Within r2SCAN, LaSi10 [P63/mmc, hexagonal] is found to have a La 5d projected DOS at the Fermi level (states/eV per La atom) of 0.32, a La 4f projected DOS at the Fermi level (states/eV per La atom) of 0.17 and a Si 3p projected DOS at the Fermi level (states/eV per Si atom) of 0.24.
ordered ScTe0.75Se0.25 [Cmmm, orthorhombic] was studied in r2SCAN, where its Sc 3d projected DOS at the Fermi level (states/eV per Sc atom) equals 1.11, its Te 5s projected DOS at the Fermi level (states/eV per Te atom) equals 0.005, its Te 5p projected DOS at the Fermi level (states/eV per Te atom) equals 0.059 and its Se 4p projected DOS at the Fermi level (states/eV per Se atom) equals 0.023.
ZnGa14Sn [P4/mmm, tetragonal] was studied in r2SCAN, where its Zn 3d projected DOS at the Fermi level (states/eV per Zn atom) equals 0.010, its Ga 4s projected DOS at the Fermi level (states/eV per Ga atom) equals 0.12, its Ga 4p projected DOS at the Fermi level (states/eV per Ga atom) equals 0.25, its Sn 5s projected DOS at the Fermi level (states/eV per Sn atom) equals 0.091 and its Sn 5p projected DOS at the Fermi level (states/eV per Sn atom) equals 0.30.
Within r2SCAN+U, Sr4NiCoFe2O12 [Cm, monoclinic] is found to have a Sr 4d projected DOS at the Fermi level (states/eV per Sr atom) of 0.009, a Ni 3d projected DOS at the Fermi level (states/eV per Ni atom) of 0.11, a Co 3d projected DOS at the Fermi level (states/eV per Co atom) of 0.12, a Fe 3d projected DOS at the Fermi level (states/eV per Fe atom) of 0.10 and an O 2p projected DOS at the Fermi level (states/eV per O atom) of 0.29.
Ru4ZnP2 [Pnma, orthorhombic] was studied in r2SCAN, where its Ru 4d projected DOS at the Fermi level (states/eV per Ru atom) equals 0.27, its Zn 3d projected DOS at the Fermi level (states/eV per Zn atom) equals 0.002 and its P 3p projected DOS at the Fermi level (states/eV per P atom) equals 0.024.
HfNi7 [Fm-3m, cubic] was studied in r2SCAN, where its Hf 5d projected DOS at the Fermi level (states/eV per Hf atom) equals 0.21 and its Ni 3d projected DOS at the Fermi level (states/eV per Ni atom) equals 0.95.
DyAuSn [P63mc, hexagonal] was studied in r2SCAN, where its Dy 5d projected DOS at the Fermi level (states/eV per Dy atom) equals 0.21, its Au 5d projected DOS at the Fermi level (states/eV per Au atom) equals 0.034, its Sn 5s projected DOS at the Fermi level (states/eV per Sn atom) equals 0.004 and its Sn 5p projected DOS at the Fermi level (states/eV per Sn atom) equals 0.068.
Within r2SCAN+rVV10, La3CTe [Pnma] is found to have a La 5d projected DOS at the Fermi level (states/eV per La atom) of 0.44, a La 4f projected DOS at the Fermi level (states/eV per La atom) of 0.062, a C 2p projected DOS at the Fermi level (states/eV per C atom) of 0.16, a Te 5s projected DOS at the Fermi level (states/eV per Te atom) of 0.009 and a Te 5p projected DOS at the Fermi level (states/eV per Te atom) of 0.036.
Sc12Co6Te [Im-3, cubic] was studied in r2SCAN, where its Sc 3d projected DOS at the Fermi level (states/eV per Sc atom) equals 0.49, its Co 3d projected DOS at the Fermi level (states/eV per Co atom) equals 0.51, its Te 5s projected DOS at the Fermi level (states/eV per Te atom) equals 0.012 and its Te 5p projected DOS at the Fermi level (states/eV per Te atom) equals 0.070.
BaIn5 [P6/mmm, hexagonal] was studied in r2SCAN, where its Ba 5d projected DOS at the Fermi level (states/eV per Ba atom) equals 0.61, its In 5s projected DOS at the Fermi level (states/eV per In atom) equals 0.083 and its In 5p projected DOS at the Fermi level (states/eV per In atom) equals 0.40.
La2MnRh3Sb4 [P-4m2, tetragonal] was studied in r2SCAN, where its La 5d projected DOS at the Fermi level (states/eV per La atom) equals 0.43, its La 4f projected DOS at the Fermi level (states/eV per La atom) equals 0.095, its Mn 3d projected DOS at the Fermi level (states/eV per Mn atom) equals 0.51, its Rh 4d projected DOS at the Fermi level (states/eV per Rh atom) equals 0.45, its Sb 5s projected DOS at the Fermi level (states/eV per Sb atom) equals 0.036 and its Sb 5p projected DOS at the Fermi level (states/eV per Sb atom) equals 0.25.
Within r2SCAN, BaPdAg2In [Imm2, orthorhombic] is found to have a Ba 5d projected DOS at the Fermi level (states/eV per Ba atom) of 0.59, a Pd 4d projected DOS at the Fermi level (states/eV per Pd atom) of 0.21, an Ag 4d projected DOS at the Fermi level (states/eV per Ag atom) of 0.046, an In 5s projected DOS at the Fermi level (states/eV per In atom) of 0.077 and an In 5p projected DOS at the Fermi level (states/eV per In atom) of 0.81.
Within r2SCAN+rVV10, Cr2Te2BrCl [Pmm2, orthorhombic] is found to have a Cr 3d projected DOS at the Fermi level (states/eV per Cr atom) of 0.36, a Te 5s projected DOS at the Fermi level (states/eV per Te atom) of 0.039, a Te 5p projected DOS at the Fermi level (states/eV per Te atom) of 0.11, a Br 4p projected DOS at the Fermi level (states/eV per Br atom) of 0.042 and a Cl 3p projected DOS at the Fermi level (states/eV per Cl atom) of 0.036.
Within r2SCAN, CaRu2PN [Cmcm] is found to have a Ca 3d projected DOS at the Fermi level (states/eV per Ca atom) of 0.16, a Ru 4d projected DOS at the Fermi level (states/eV per Ru atom) of 0.57, a P 3p projected DOS at the Fermi level (states/eV per P atom) of 0.10 and a N 2p projected DOS at the Fermi level (states/eV per N atom) of 0.17.
V4W2Al3C3 [C2/c, monoclinic] was studied in r2SCAN, where its V 3d projected DOS at the Fermi level (states/eV per V atom) equals 0.88, its W 5d projected DOS at the Fermi level (states/eV per W atom) equals 0.54, its Al 3p projected DOS at the Fermi level (states/eV per Al atom) equals 0.082 and its C 2p projected DOS at the Fermi level (states/eV per C atom) equals 0.046.
Within r2SCAN+rVV10, Ti2Te3 [R-3c, rhombohedral] is found to have a Ti 3d projected DOS at the Fermi level (states/eV per Ti atom) of 0.94, a Te 5s projected DOS at the Fermi level (states/eV per Te atom) of 0.002 and a Te 5p projected DOS at the Fermi level (states/eV per Te atom) of 0.042.